DFT results

crystal, symmetry, functional, result
Al2BiLaO6, P-3m1, MACE-MPA-0 (machine-learned potential), cell volume (10 atoms) 133.9 Å³
C4Ti2VW, R3m, PBEsol, "unit-cell volume (hexagonal axes, Z = 3) 232.3 Å³"
skutterudite Ge12LaPt4, -, r2SCAN, unit cell volume 649.4 Å³; number of formula units Z 2; volume per atom 19.10 Å³
O6Sc2W, P2_1/c, r2SCANh, volume of the unit cell (36 atoms) 391.0 Å³